When a (010)-oriented RuMo2S4 surface (space group P-1) (top layer S, then MoS) is calculated with DFT (r2SCAN), the half the trace of the surface stress tensor (tensile positive) is 0.2 N/m.